Within r2SCAN+U, Ca2Mn(BO3)2 (space group C2/m) is found to have a site-averaged Mn spin moment (incl. induced contributions) of 5 μ_B.
C₇H₁₉CoN₁₂ (space group P-1, #2) was studied in r2SCAN+rVV10, where its electron effective mass me* at 19° from a equals 17 m₀ and its effective mass mn* for electrons 18° away from [110] equals 24 m₀.
ZnAu₂(CN)₈·8H₂O (space group P-1, #2) was studied in r²SCAN, where its r2SCAN band gap before spin-orbit correction equals 3.99 eV.
Within GFN1-xTB (tight binding), C₂Si₃ (space group Imma, #74) (P = 3 GPa) (remark: doubtful: it relaxed to a cell whose proportions differ from the given one's by over 8%) is found to have an electronic density of states near the Fermi level (within about 0.2 eV) of 0.208 states/eV per atom.
Within r²SCAN, Sc₈CO₃N₃ (space group R-3m, #166) is found to have a V/N of 12.2 A^3/atom.
Within HSE06 with spin–orbit coupling, Hf₂ZrN₄ (space group Cmcm, #63) is found to have an intrinsic a-axis conductivity per unit relaxation time (σa/τ) at T = 600 K of 0.0065 ×10¹⁸ per Ω m s, an intrinsic a-axis conductivity per unit relaxation time (σa/τ) at T = 900 K of 0.12 ×10¹⁸ per Ω m s, a b-axis electrical conductivity per relaxation time σ/τ of the undoped material at 600 K of 0.0034 ×10¹⁸ per Ω m s, a b-axis electrical conductivity per relaxation time σ/τ of the undoped material at 900 K of 0.063 ×10¹⁸ per Ω m s, a conductivity-to-relaxation-time ratio (undoped, c direction, 600 K) of 0.0078 ×10¹⁸ per Ω m s and a conductivity-to-relaxation-time ratio (undoped, c direction, 900 K) of 0.14 ×10¹⁸ per Ω m s.
Within r²SCAN, Heusler Ni₂MnGe is found to have an interband imaginary permittivity ε″ at 3 eV of 10 and an interband imaginary permittivity ε″ at 5 eV of 8.0.
Within r2SCAN+rVV10, Sr₂CuO₂ICl (space group I4mm, #107) is found to have a V/N of 20.1 A^3/atom.
Within r²SCAN, the (201) surface plane of LaGaTcO₅ (space group Pbam, #55) is found to have a specific surface energy of 1.22 J/m^2.
Within r2SCAN shifted to the HSE06 gap, KAsH₂ (space group Pmmn, #59) is found to have an a-axis refractive index at 589 nm of 1.87, a nb(589 nm) of 2.08 and a refractive index along the c axis at 589 nm of 1.95.
Within r²SCAN, lutetium calcium oxyborate (Ca₄LuO(BO₃)₃) (space group Cm, #8) is found to have a proportion of the positive part of the thermal expansion coefficient α at room temperature cancelled by phonons with Grüneisen parameter γ < 0, from the r2SCAN functional of 3 %, a mean linear thermal expansion coefficient at room temperature within the full quasi-harmonic approximation (r2SCAN) of 8.6 ppm/°C and an absolute difference between the r2SCAN mean linear thermal expansion coefficient at room temperature and 17 × 10⁻⁶/K of 8.7 ppm/°C.
Y₃ScAs₄ (space group Cmmm, #65) was studied in r²SCAN, where its principal EFG component Vzz at the Sc site equals -0.09 ×10²¹ V/m², its asymmetry parameter of the electric field gradient at Sc equals 0.08, its Sc quadrupolar coupling constant CQ (absolute value) equals 0.484 MHz and its highest Sc NQR frequency equals 0.104 MHz.
Within HSE06, Sc(HPO₄)(H₂PO₄)·H₂O (space group P2₁/c, #14) is found to have a calculated smallest direct gap of 6.99 eV and a calculated band gap including spin-orbit coupling of 6.99 eV.
Within r2SCAN+rVV10 and r2SCAN, SrSe₃ (space group P-42₁m, #113) (remark: signs depend on the cell's orientation) is found to have a piezoelectric coefficient e14 of -0.23 C/m² and a piezoelectric coefficient e36 of -0.19 C/m².
Mg₄VPt₅ (space group P4/mmm, #123) was studied in r²SCAN, where its V/N equals 15.3 A^3/atom.
ordered Mg₀.₅Hg₀.₅Te (space group Pmn2₁, #31) was studied in HSE06 with spin–orbit coupling, where its Seebeck coefficient S (undoped, DOS scattering, 600 K) equals -952 μV K⁻¹ and its Seebeck coefficient S (undoped, DOS scattering, 900 K) equals -635 μV K⁻¹.
Within r2SCAN shifted to the HSE06 gap with spin–orbit coupling, C₂H₄F₂O₆Pb₂S₂ (space group C2/c, #15) is found to have a static refractive index n(0) of 1.81, a high-frequency dielectric constant of 3.27, an optical constant n at 589 nm of 1.84, a long-wavelength birefringence of 0.018, a birefringence Δn at 589 nm of 0.018 and an Abbe number of 38.
Within HSE06 with spin–orbit coupling, CB electrons in BaTiN₂ (space group P4/nmm, #129) is found to have a Seebeck coefficient α for a doping density of 1e+18/cm³ at room temperature of -463 μV K⁻¹, a Seebeck coefficient α for a doping density of 1e+19/cm³ at room temperature of -265 μV K⁻¹ and a Seebeck coefficient α for a doping density of 1e+20/cm³ at room temperature of -79 μV K⁻¹.
Ti₃NbAl₃ (space group P6₃/m, #176) was studied in r²SCAN, where its ratio of absorption cross-section to particle volume for a small sphere suspended in water at wavelengths of 400 to 700 nm equals 11 μm²/μm³ and its ratio of absorption cross-section to particle volume for a small sphere suspended in water at wavelengths of 700 to 1350 nm equals 3.7 μm²/μm³.
In the lab, SiO2 (phase not stated) shows a band gap of 9.0 eV (300 K). Within BEEF-vdW, silica (SiO₂) (space group C2/m, #12) is found to have a calculated bandgap of 5.18 eV.
Within r2SCAN+rVV10, Sr2CaPd3Bi4 (space group P-4m2) is found to have a R(450 nm) of 38 %, a R(550 nm) of 35 %, a R(633 nm) of 36 % and a R(650 nm) of 38 %.
Fm-3m Xe(100) on Ibam Ba2ZnAs2(010) was studied in r2SCAN+rVV10, where its work of separation (WoS) equals 0.159 J/m^2, its shortest interfacial contact distance equals 3.82 Å and its interface dipole Δ equals -0.300 eV.
Within HSE06, Zr2Ru3In (space group P4/mmm) is found to have a calculated bandgap of 0.00 eV.
Within r²SCAN, PbGe₇ (space group P3m1, #156) is found to have a formation enthalpy of 0.12 eV/atom.